tetragonal NiAl2 (I4/mmm) by r²SCAN => ΔE for the lowest-energy site swap of two unlike atoms 2.11 eV
orthorhombic Zr3CuN (Cmcm) by r²SCAN => ΔE for the lowest-energy site swap of two unlike atoms 3.57 eV